Computed values

| compound | symmetry | system | lab value | method | remark | result |
|---|---|---|---|---|---|---|
| Hf$_{4}$MoC$_{3}$N$_{2}$ | R-3m | - | - | r²SCAN | - | average Bader volume of Hf 10.8 Å³; average Bader volume of Mo 11.7 Å³; average Bader volume of C 12.2 Å³; average Bader volume of N 12.6 Å³ |
| AuNi2Sn | P4/mmm | - | - | HSE | - | lowest zone-center optical phonon frequency (negative if imaginary) 66.87 cm-1 |
| VCr$_{3}$Pt$_{12}$ | P4/mmm | - | - | r²SCAN | - | PDOS(E$_{F}$) of vanadium 3d orbitals per eV per atom of V 1.31; PDOS(E$_{F}$) of chromium 3d orbitals per eV per atom of Cr 1.45; PDOS(E$_{F}$) of platinum 5d orbitals per eV per atom of Pt 1.04 |
| PbUO$_{4}$ | Pbcm | - | - | r²SCAN | - | electron effective mass along [001] 14 mₑ |
| SmNiP | P6$_{3}$/mmc | - | - | r²SCAN | - | mean imaginary dielectric constant ε₂ due to interband transitions at wavelengths of 800 to 2500 nm 19 |
| Ni$_{4}$Zn | R-3m | - | - | r²SCAN | - | real part of the dielectric constant at a wavelength of 633 nm -12; ε″(633 nm) 21 |
| Sc3CoCu2 | Cmmm | - | - | r²SCAN | - | plasma frequency 3.95 eV; rms electron group velocity at E$_{F}$ 3.97 ×10⁵ m/s; figure of merit ρ$_{0λ}$ 13.5 ×10⁻¹⁶ Ω m²; minimum plasma frequency 2.94 eV; largest principal value of ω$_{p}$ 4.79 eV; ρλ product along the best axis 10.1 ×10⁻¹⁶ Ω m² |
| Rb6PbF12 | R-3 | - | - | r²SCAN | - | plasma frequency 0.14 eV; rms electron group velocity at E$_{F}$ 0.13 ×10⁵ m/s; figure of merit ρ$_{0λ}$ 319 ×10⁻¹⁶ Ω m²; minimum plasma frequency 0.11 eV; largest principal value of ω$_{p}$ 0.16 eV; ρλ product along the best axis 278 ×10⁻¹⁶ Ω m² |
| Ba$_{4}$AgBi$_{8}$ | Pmm2 | - | - | r2SCAN+rVV10 | - | DOS(E$_{F}$) (with SOC) 0.37 per eV per atom |
| La$_{6}$WO$_{12}$ | R-3 | - | - | r2SCAN+rVV10 | - | largest longitudinal-mode acousto-optic figure of merit 1.93 10⁻¹⁵ s³/kg; maximum Brillouin figure of merit n⁷p²/(ρv) 79.7 10⁻⁹ m² s/kg; orientation-averaged dn/dp 2.24 10⁻³ per GPa; max. stress optical coefficient (SOC) 7.00 per TPa |
| Li$_{5}$RhO$_{4}$ | P2/m | - | - | r²SCAN | - | ΔE$_{hull}$ 12 meV per atom; cohesive energy 4.22 eV per atom; ρ 4.01 g/cc |
| Ba$_{2}$Ca$_{2}$BiPO | I4mm | n-type carriers | - | r2SCAN + spin-orbit coupling | The undoped crystal's own electrons and holes change the coefficient by 10 μV/K or more up to 10¹⁸ per cm³ at 300 K, up to 10¹⁹ at 600 K and up to 10¹⁹ at 900 K, and the second set's often at heavier doping and lower temperature too. Those values hang on the gap, and on giving electrons and holes the same relaxation time. r2SCAN usually makes a gap too narrow. HSE06 gives these bands a gap of 0.37 eV | Seebeck coefficient S at T = 600 K and doping concentration 1e+18 cm⁻³ -63 μV K⁻¹; Seebeck coefficient S at T = 600 K and doping concentration 1e+19 cm⁻³ -200 μV K⁻¹; Seebeck coefficient S at T = 600 K and doping concentration 1e+20 cm⁻³ -97 μV K⁻¹ |
| Ti6CN3 | P21/m | - | - | r²SCAN | - | volume per atom 11.1 Å³ per atom |
| Ba$_{3}$MnUS$_{6}$ | R-3c | T/K = 600 | - | r2SCAN+rVV10 | - | median mean free path (MFP) of heat-conducting phonons 18 nm; median heat-carrier speed 2.3 km s⁻¹; median lifetime of the phonons responsible for heat conduction 6.3 ps |
| Ti$_{3}$Pt$_{5}$ | Ibam | - | - | r²SCAN | - | average Bader volume of Ti 9.0 Å³; average Bader volume of Pt 19.2 Å³ |
| CdZnSe$_{2}$ | P-4m2 | - | - | r2SCAN+rVV10 and r2SCAN | signs depend on the cell's orientation | piezoelectric matrix element e$_{15}$ (stress-charge form) -0.17 C/m2; piezoelectric matrix element e$_{31}$ (stress-charge form) -0.12 C/m2 |
| Cd2TaNbO7 | Imma | - | - | r²SCAN | - | volume per atom 12.8 Å³ per atom |
| beta-CdP$_{2}$ | P4$_{3}$2$_{1}$2 | - | - | r²SCAN | - | maximum TSM electromechanical coupling k² 0.0 %; largest thin-film piezoelectric coefficient e$_{31}$,f 0.01 C/m2; highest piezoelectric harvester figure of merit 0 GPa |
| V$_{3}$Mo$_{3}$Al$_{2}$C$_{4}$ | P3m1 | - | - | HSE | doubtful: it includes the strain energy of another functional's geometry | heat of formation -0.32 eV per atom |
| NiCoO$_{3}$ | P-1 | - | - | r2SCAN+U | - | bulk modulus B 207 GPa |
| melt-quenched amorphous Al-Ca-Si-O-N (cation ratio Al:Ca:Si = 65:19:16, N/(N+O) = 0.38) | - | - | - | r2SCAN+rVV10 | a learned potential made the glass; this method failed its lab check; its conductivities tend to be low | Allen–Feldman thermal conductivity κ$_{AF}$ at T = 100 K 0.501 W/m-K; Allen–Feldman thermal conductivity κ$_{AF}$ at T = 150 K 0.768 W/m-K; Allen–Feldman thermal conductivity κ$_{AF}$ at T = 200 K 0.963 W/m-K; Allen–Feldman thermal conductivity κ$_{AF}$ at T = 250 K 1.10 W/m-K; Allen–Feldman thermal conductivity κ$_{AF}$ at T = 400 K 1.33 W/m-K; Allen–Feldman thermal conductivity κ$_{AF}$ at T = 500 K 1.41 W/m-K |
| SrAg2TeO6 | P21/c | - | - | r²SCAN | - | electric field gradient V$_{zz}$ at Te 10.1 ×10²¹ V/m²; EFG asymmetry parameter η at the Te site 0.36 |
| BaMgCuAs$_{2}$ | I-4m2 | - | - | r²SCAN | - | single-crystal elastic constant C11 100 GPa; single-crystal elastic constant C12 27.6 GPa; single-crystal elastic constant C13 43.3 GPa; single-crystal elastic constant C33 53.4 GPa; single-crystal elastic constant C44 28.8 GPa; single-crystal elastic constant C66 26.3 GPa |
| SmTl | Pm-3m | - | - | r²SCAN | - | mean Sm on-site force constant 73 N/m; mean Tl on-site force constant 56 N/m |
| wurtzite BeO | - | +1% (10-10) biaxial strain | unstrained BeO (bromellite (wurtzite type), P63mc): refractive index 1.719 (at 589 nm); unstrained BeO (wurtzite, P63mc): exciton binding energy 175 meV | HSE06+BSE | - | ground-state direct-exciton binding energy 0.648 eV; lowest bright exciton energy 8.748 eV; n$_{BSE}$(589 nm) 1.791 |
| AuGeAs | C2 | Sn replacing As | - | HSE | - | (0/−1) defect level above the top of the valence band 0.00 eV; (0/−1) defect level below the bottom of the conduction band 0.45 eV |
| alpha-UO$_{3}$ | P-3m1 | - | density 8.34 g/cm³ (α, hexagonal, X-ray) | r²SCAN | - | ρ 9.29 g/cc; ΔE vs. competing phases 66 meV per atom; cohesive energy 6.67 eV per atom |
| Cd$_{5}$TeS$_{4}$ | I-4m2 | - | CdS0.8Te0.2 (alloy, wurtzite, P63mc): optical gap 2.0 eV (film, direct allowed transition, optical transmission) | HSE | - | computed E$_{g}$ (direct) 1.43 eV |
| Ti(H2PO4)(PO4) | P21/c | - | - | r2SCAN+rVV10 | without LO-TO splitting | maximum zone-center phonon frequency (no LO-TO splitting) 3608 cm-1 |
| CuAgAl$_{2}$S$_{3}$Te | Pm | - | - | HSE | - | computed band gap 1.16 eV |
| ZrFe5 | P6/mmm | - | - | r²SCAN | - | m(Zr) -0.62 μB |
| infinite-layer CaCuO$_{2}$ | - | - | - | r2SCAN+U | - | computed E$_{g}$ (direct) 1.50 eV |